ThP2S6 (space group P4_2/m, no. 84)
functional: DFT-HSE06
HSE06 Young's modulus: 26 GPa
G: 10 GPa
bulk modulus B: 21 GPa
minimum shear modulus: 3.4 GPa
fraction of the volume contraction along the least compressible direction: 5.3 %